crystal; space group; method; remark; result
IrVO4; No. 4; r²SCAN+U; with spin-orbit coupling; E_hull (compound itself excluded from the hull) 33 meV per atom
CeTiN2; No. 62; r2SCAN; -; "E_hull (compound itself excluded from the hull) 35 meV per atom; total density of states (TDOS) at E_F 0.72 per eV per atom"
RuV2O5; P2/c; r²SCAN+U; -; E_hull (compound itself excluded from the hull) 66 meV per atom
AuScO2; R-3m; r²SCAN+rVV10; with spin-orbit coupling; E_hull (compound itself excluded from the hull) 43 meV per atom
In2SbSe; No. 141; r²SCAN+rVV10; with spin-orbit coupling; E_hull (compound itself excluded from the hull) 61 meV per atom
Na2Ba3Ca5B6N12; P2/m; r2SCAN; -; E_hull (compound itself excluded from the hull) -7 meV per atom
Cu2ZnGeTe3S; No. 8; r2SCAN; with spin-orbit coupling; E_hull (compound itself excluded from the hull) 62 meV per atom